Simulation summary

| Compound | Space group | Case | Theory | Result |
|---|---|---|---|---|
| Ta2Ti2WRu3 | P4mm, no. 99 | superlattice with 2/2 periodicity | DFT-HSE06 | formation energy from the elements -0.61 eV atom⁻¹ |
| Be2CdZnSe4 | P3m1, no. 156 | - | DFT-PBEsol | m_h* (harmonic average over directions) 0.398 m0; G_H 28.87 GPa; modulus of elasticity (Hill average) 75.40 GPa; C11 99.24 GPa; C12 42.94 GPa |
| MgHgAs8 | P2_1, no. 4 | - | DFT-r2SCAN | formation energy from the elements -0.12 eV atom⁻¹ |
| Ba3V2S7 | P6_3, no. 173 | - | r2SCAN+rVV10 | c-axis hole mass m_h,c 0.62 m0 |